Formula; Space group; Method; Result
GaTa4Te8; R3m; r2SCAN; "cell volume V (hexagonal axes) 1057 Å³; number of atoms in the cell 39"
TiGe7O16; P2; r2SCAN; "cell volume V 222.5 Å³; number of formula units Z 1"
Na2CO3; P63/mmc; PBEsol; "cell volume V 147.0 Å³; number of formula units Z 2"
chalcopyrite zinc silicon diphosphide; I-42d; r2SCAN+rVV10; cell volume V (Z = 4) 300.3 Å³